Computed values

tin(100)/tantalum carbide (110) (rock salt structure)
functional: r2SCAN+rVV10
interface separation energy: 2.65 J/m^2
work of adhesion (limited to the metal's work of cohesion): 1.19 J/m^2
contact angle: 0 degrees
interfacial spacing d: 2.30 angstrom

cubic Pd₁₃Te₃(100)/cubic potassium chloride (100)
functional: r2SCAN+rVV10
remark: this method failed a lab check: work of separation
work of separation per unit area: 0.489 J/m^2

tetragonal Sr₄As₂O(101)/chalcopyrite silver aluminum telluride (110)
functional: r2SCAN+rVV10
work of separation per unit area: 0.797 J/m^2
closest atomic contact across the interface: 2.40 angstrom
potential step due to the interface dipole: -1.93 eV

Fm-3m YSb(100) on C2/c SrGeO3(10-1)
functional: r2SCAN+rVV10
remark: this method failed a lab check: work of separation
work of separation per unit area: 0.89 J/m^2

hexagonal tungsten diselenide (0001)/monoclinic AlGa₃N₄(010) [wurtzite (11-20)]
functional: r2SCAN+rVV10
work of separation per unit area: 0.38 J/m^2
closest atomic contact across the interface: 3.10 angstrom
potential step due to the interface dipole: -0.32 eV

NaCl-type potassium iodide (110)/tetragonal copper gallium diselenide (101)
functional: r2SCAN+rVV10
work of separation per unit area: 0.37 J/m^2
closest atomic contact across the interface: 2.72 angstrom
potential step due to the interface dipole: -1.46 eV

cubic rhodium silicide (100)/zircon-type zirconium silicate (110)
functional: r2SCAN+rVV10
remark: this method failed a lab check: work of separation
work of separation per unit area: 0.68 J/m^2

cubic LaCd(110)/h-YInO₃(112̄0)
functional: r2SCAN+rVV10
remark: this method failed a lab check: work of separation
work of separation per unit area: 2.09 J/m^2